{"compound": "PdNi2", "space_group": "P-3m1", "method": "MEAM (force field)", "cell volume (Z = 1) [Å³]": 37.44, "volume per atom [Å³]": 12.48}